Calculated properties

| formula | space group | theory | energy of mixing from LaGaAl3 and GdGaAl3 in the I4mm structure [meV/atom] | Poisson's ratio (Hill average) | longitudinal speed of sound in a polycrystal [km/s] | transverse speed of sound in a polycrystal [km/s] | elastic Debye temperature [K] |
|---|---|---|---|---|---|---|---|
| Al6Ga2GdLa | No. 38 | DFT-r2SCAN | 2.831 | 0.332 | 4.865 | 2.440 | 299.7 |